* As1 Ca1 P1 Pd2 [I4mm]: PBEsol conventional cell volume 173.7 Å³, number of formula units Z 2
* Al1 Co2 Tb2 [Immm]: r²SCAN conventional cell volume (10 atoms) 187.7 Å³
* As3 Cs3 K2 Rb4 [P3̄m1]: r2SCAN+rVV10 conventional cell volume (12 atoms) 439.3 Å³, volume per atom 36.61 Å³
* Rh [P6̄2m]: r²SCAN conventional cell volume 646.3 Å³, number of atoms in the cell 46, volume per atom 14.05 Å³
* Al3 B1 In4 N8 [Cm]: PBE conventional cell volume 404.7 Å³, number of atoms in the cell 32, volume per atom 12.65 Å³
* S1 Zn1 [P3m1]: PET-OMat-S+D3(BJ) (machine-learned potential) conventional cell volume (48 atoms) 933.9 Å³
* Bi2 Sc3 [R3̄m]: HSE06 conventional cell volume (hexagonal axes) 811.4 Å³, number of formula units Z 6, volume per atom 27.05 Å³
* Cu5Ag3 [P4/mmm]: r²SCAN conventional cell volume 109.2 Å³, number of atoms in the cell 8
* Cd1 S4 Zn3 [P4̄m2]: r²SCAN conventional cell volume 167.2 Å³, number of formula units Z 1, volume per atom 20.90 Å³
* Co1 In2 [Fm3̄m]: PBEsol conventional cell volume (Z = 4) 228.0 Å³
* Ag2SiS3 [Cc]: BEEF-vdW conventional cell volume 534.3 Å³, number of atoms in the cell 24, volume per atom 22.26 Å³
* In3NSb2 [P3m1]: PET-MAD-S 1.6 (machine-learned potential) conventional cell volume (Z = 1) 166.7 Å³
* Ba4 O3 S1 [P4̄3m]: MACE-MPA-0 (machine-learned potential) conventional cell volume (8 atoms) 242.5 Å³
* As1 Te2 Tl1 [R3̄m]: r2SCAN+rVV10 conventional cell volume (hexagonal axes) 363.0 Å³, number of atoms in the cell 12
* BaPt2Au4 [I4/mmm]: SCAN conventional cell volume 269.8 Å³, number of atoms in the cell 14, volume per atom 19.27 Å³
* Hf2TaN2 [R3m]: PET-MAD-S 1.6 (machine-learned potential) conventional cell volume (hexagonal axes) 198.8 Å³, number of atoms in the cell 15